DFT results

zinc-blende GaSb (F-43m) by BLYP -> E_f -0.21 eV per atom; vs experiment: formation enthalpy = -41.8 kJ/mol (298 K)